DFT results

formula	space group	system	functional	result
PdNb2S4Se2	C2/m	-0.5% uniaxial strain along [010]	r2SCAN+D3(BJ)	longest distance from Nb to its first shell of neighbours 2.619 Å; mean transverse strain 0.083 %
Ti2NbCo8Al	Fmmm	(001) plane strained biaxially by +1%	r²SCAN	longest distance from Nb to its first shell of neighbours 2.749 Å; strain normal to the (001) plane -0.974 %